DFT results

Crystal & Symmetry & Theory & Result \\
\hline
TaRu$_{2}$Al & P4/mmm & DFT-PBEsol & unit cell volume 57.63 Å³; number of formula units Z 1; volume per atom 14.41 Å³ \\
Zn$_{2}$PBr & P3m1 & PET-OMAD-S (machine-learned potential) & cell volume V 93.23 Å³; number of formula units Z 1 \\
WMoS3Se & P3m1 & GFN1-xTB (tight binding) & unit-cell volume 211.9 Å³; number of formula units Z 2 \\
Cu$_{5}$PdNi$_{2}$ & I4/mmm & EAM (force field) & cell volume V (Z = 2) 192.3 Å³ \\
V$_{4}$Mo$_{3}$W & Fmmm & HSEsol & unit cell volume 446.5 Å³; number of formula units Z 4 \\
TaVO5 & P21/m & DFT-PBEsol & cell volume 179.6 Å³; number of formula units Z 2; volume per atom 12.83 Å³ \\
GeNH$_{6}$F & R3m & r2SCAN+D3(BJ) & unit cell volume (hexagonal axes) 269.1 Å³; number of formula units Z 3 \\
InI2 & P-3m1 & r2SCAN+rVV10 & unit cell volume 111.7 Å³; number of atoms in the cell 3 \\
L12 Ti$_{3}$Al & - & DFT-r2SCAN & unit-cell volume (4 atoms) 66.01 Å³; volume per atom 16.50 Å³ \\
Sr$_{2}$Ca(PO$_{4}$)$_{2}$ & R$\bar{3}$m & DFT-r2SCAN & unit cell volume (hexagonal axes, 39 atoms) 483.6 Å³ \\
PbHg$_{3}$S$_{2}$Te$_{2}$ & R3m & DFT-PBEsol & cell volume (hexagonal axes, Z = 3) 761.4 Å³; volume per atom 31.73 Å³ \\
TmFeO$_{3}$ & Pnma & r2SCAN+D3 & volume of the unit cell 216.0 Å³; number of formula units Z 4; volume per atom 10.80 Å³ \\
KSc$_{2}$InS$_{4}$ & R$\bar{3}$m & r2SCAN+rVV10 & unit cell volume (hexagonal axes, 24 atoms) 539.8 Å³ \\
Cs$_{2}$KSb & F$\bar{4}$3m & r2SCAN+rVV10 & volume of the unit cell (Z = 4) 691.2 Å³ \\
NbMo$_{4}$Pt$_{2}$Cu & P$\bar{4}$m2 & SOGGA11 & conventional cell volume 123.6 Å³; number of formula units Z 1 \\
PbCaTi2O6 & I-42m & MACE-MPA-0 (machine-learned potential) & unit cell volume 241.4 Å³; number of atoms in the cell 20 \\
rocksalt LiF & - & rSCAN & unit cell volume 64.72 Å³; number of atoms in the cell 8 \\
Cd$_{3}$HgMg$_{2}$O$_{6}$ & P1 & DFT-PBEsol & unit-cell volume 177.8 Å³; number of atoms in the cell 12 \\
HfTiO$_{4}$ & I$\bar{4}$m2 & DFT-PBE & unit-cell volume (12 atoms) 155.2 Å³ \\
BaCuSO6 & P312 & DFT-r2SCAN & unit cell volume 115.7 Å³; number of formula units Z 1 \\
SrCr$_{2}$C$_{2}$ & I4/mmm & vdW-DF-cx & conventional cell volume (10 atoms) 138.0 Å³ \\
NiRu & Pmm2 & PET-OMat-S (machine-learned potential) & unit cell volume (Z = 3) 74.12 Å³; volume per atom 12.35 Å³ \\
Al$_{3}$GaP$_{3}$As & Cm & GFN1-xTB (tight binding) & unit cell volume 346.7 Å³; number of atoms in the cell 16 \\
GeO & P2$_{1}$2$_{1}$2$_{1}$ & DFT-r2SCAN & conventional cell volume (Z = 8) 246.7 Å³; volume per atom 15.42 Å³ \\
ZrTiSe$_{4}$ & Cmmm & DFT-PBEsol & unit cell volume 286.6 Å³; number of formula units Z 2 \\
HgZn3Se3Te & P3m1 & Stillinger-Weber (force field) & volume of the unit cell 201.3 Å³; number of formula units Z 1; volume per atom 25.16 Å³ \\
ScBrI$_{2}$ & Cm & rVV10 & unit cell volume 329.9 Å³; number of formula units Z 2 \\
Na$_{2}$AgInI$_{6}$ & R3 & r2SCAN+rVV10 & cell volume V (hexagonal axes, Z = 3) 1088 Å³ \\
V$_{3}$Pd$_{2}$ & I4/mmm & DFT-HSE06 & volume of the unit cell (10 atoms) 137.6 Å³ \\
MgCdSe$_{2}$ & P$\bar{4}$m2 & DFT-PBEsol & unit-cell volume 216.5 Å³; number of atoms in the cell 8 \\
InAl$_{3}$P$_{3}$Sb & P3m1 & DFT-HSE06 & unit cell volume 190.5 Å³; number of atoms in the cell 8 \\
BaCa$_{3}$Rh$_{6}$Cu$_{2}$ & R3m & DFT-PBEsol & volume of the conventional unit cell (hexagonal axes) 629.1 Å³; number of formula units Z 3 \\